Simulation summary

Zr₈O₃N (space group C2/m) | r²SCAN (remark: 55% if the elements aren't told apart) | surface area fraction of the dominant form on the equilibrium crystal shape 40.2 %